Al substituting for Si at the β-Si3N4/Si(111) interface, impurity sheet density 1.95×10¹⁴ cm⁻² by HSE06 hybrid DFT (remark: includes band bending; an idealized interface; this method failed its lab check) => electron potential energy step due to the dopant, Si3N4 side minus Si side 0.23 eV